First-principles data

Q: What does r²SCAN give for Sr₂YMg₉ intermetallic (R3̄m, No. 166)?
A: The energy above the hull (EAH) is 50 meV atom⁻¹, the cohesive energy (E_coh) is 1.97 eV per atom, the DOS at E_F is 0.65 per eV per atom, the bare linear specific-heat coefficient γ_b is 18.2 mJ/(mol K²) and the density ρ is 2.39 g cm⁻³.

Q: What does r²SCAN give for hafnium palladium arsenide (HfPdAs₂) (P4/nmm, No. 129)?
A: The energy above the hull (EAH) is 96 meV atom⁻¹, the cohesive energy (E_coh) is 4.73 eV per atom, the DOS at E_F is 0.60 per eV per atom, the bare linear specific-heat coefficient γ_b is 5.68 mJ/(mol K²), the density ρ is 10.41 g cm⁻³ and the DFT+SOC formation energy is -0.671 eV per atom.

Task: estimate the r²SCAN+rVV10 result for Nb₂SiTe₄ (P2/m, No. 10).
Answer: energy above the hull (EAH) 48 meV atom⁻¹, cohesive energy (E_coh) 4.57 eV per atom, DOS at E_F 0.24 per eV per atom, bare linear specific-heat coefficient γ_b 3.99 mJ/(mol K²), density ρ 6.64 g cm⁻³ and DFT+SOC formation energy -0.512 eV per atom

Q: What does r²SCAN give for Pt₅Ag₆ intermetallic (C2/m, No. 12)?
A: The energy above the hull (EAH) is 41 meV atom⁻¹, the cohesive energy (E_coh) is 4.18 eV per atom, the DOS at E_F is 0.53 per eV per atom, the bare linear specific-heat coefficient γ_b is 13.6 mJ/(mol K²), the density ρ is 15.08 g cm⁻³ and the DFT+SOC formation energy is -0.018 eV per atom.